Computed values

formula  space group  case  method  result
Nd2Mn3Cu9As7  P-6  -  r²SCAN  total mag. moment w/o 4f contribution 4.85 μB per formula unit; magnetization excluding 4f moments 0.17 T; Fermi-level spin polarization in percent (4f moments excluded) -6
Ti6C2O  P42/mnm  B substituting for C, 12.5% B  PBEsol  N(E) within ~0.4 eV of EF 0.592 states/eV per atom
trirutile nickel tantalate  -  plane: (0 0 1), along: 1 0 0  r²SCAN  ideal strength τ_max for (001)[100] shear 19.6 GPa; shear strain γ at the maximum of the stress–strain curve 35 %
CsTl(SH)2  I4/m  -  r2SCAN+rVV10  electron effective mass m* 0.33 m₀
CaCoRuP2  I-4m2  -  r²SCAN  volume per atom 16 Å³ per atom
HfZr6Zn5  Immm  -  r²SCAN  average Bader volume per Hf atom 21.0 Å^3; average Bader volume per Zr atom 17.7 Å^3; average Bader volume per Zn atom 20.5 Å^3
Sr5Cu2In  I4/mcm  -  r²SCAN  ħω_p 2.02 eV; rms Fermi velocity ⟨v_F²⟩^(1/2) 3.03 ×10⁵ m/s; ρλ 39.1 ×10⁻¹⁶ Ω m²; plasma frequency along the direction where it is lowest 2.01 eV; plasma frequency along the direction where it is highest 2.04 eV; ρλ along the most favorable axis 38.9 ×10⁻¹⁶ Ω m²
CsNaSr2Cl6  R3  -  r2SCAN+rVV10  average Bader volume per Cs atom 40.4 Å^3; average Bader volume per Na atom 10.2 Å^3; average Bader volume per Sr atom 18.8 Å^3; average Bader volume per Cl atom 38.2 Å^3
CuTiGe  Pnma  -  PBEsol  N(E) within ~0.4 eV of EF 0.626 states/eV per atom
UW4C4  P4/m  -  r²SCAN  first-neighbor distance r(W–C) 2.06 Å; first-neighbor distance r(U–C) 2.53 Å
MgPd2Te  P4/mmm  -  r²SCAN  modulus of the palladium nuclear quadrupole coupling e²Qq/h 61.9 MHz; highest Pd NQR frequency 18.6 MHz; Vzz(Te) 5.91 ×10²¹ V/m²; asymmetry parameter η of the Te EFG tensor 0.00
Rb3Y2HfS6  C2/m  -  r2SCAN+rVV10  lightness (L*) 45; a* value 1; colour coordinate b* -4; C* (CIELAB color) 4
Ru(0001)/CuAlO2(01−12) (delafossite type) stack  -  -  r2SCAN+rVV10  interfacial distance 2.07 Å
K3Lu(PO4)2 (potassium lutetium double phosphate)  P-3  -  r²SCAN  first-neighbor distance r(P–O) 1.51 Å; first-neighbor distance r(Lu–O) 2.18 Å; first-neighbor distance r(K–O) 2.61 Å
Ag2ZnAl  Pmm2  -  r²SCAN  second-order elastic constant C11 109 GPa; second-order elastic constant C12 98.2 GPa; second-order elastic constant C13 77.8 GPa; second-order elastic constant C22 106 GPa; second-order elastic constant C23 95.6 GPa; second-order elastic constant C33 165 GPa
BaCaSb4  Pm  -  r2SCAN+rVV10  lightness (L*) 75; a* value -3; colour coordinate b* -3; C* (CIELAB color) 4
AuSb2Xe2F12  P-1  -  r2SCAN+rVV10  electron effective mass m* 40.00 m₀
Sc8CP3Se3  R-3m  -  r²SCAN  DOS at EF 0.58 per eV per atom
Sm2Zn6Ge3  P-62m  -  r²SCAN  ε2^inter(3 eV) 22; ε2^inter(5 eV) 8.3
NaLiUSe3  C2/m  -  r²SCAN  Fermi-level density of states g(EF) in the presence of SOC 0.15 per eV per atom
Ce2CuAgO2S2  P2_1/m  superlattice with 2/2 periodicity  MACE-MPA-0 (machine-learned potential)  VRH shear modulus G 37.30 GPa; modulus of elasticity (Hill average) 97.47 GPa; ν (Hill average) 0.306; longitudinal acoustic velocity (polycrystalline average) 4.503 km s⁻¹; polycrystalline shear wave velocity 2.378 km s⁻¹; θD from the mean sound velocity 306.4 K
MnSc3S6  R3  -  r²SCAN  average Bader volume per Mn atom 10.4 Å^3; average Bader volume per Sc atom 10.1 Å^3; average Bader volume per S atom 27.1 Å^3
IrCoGe2  Fm-3m  -  LDA  computed energy gap 0.0 eV
C14H20O8  C2  -  r2SCAN+rVV10  valence-band separation Ev1 − Ev2 0.34 eV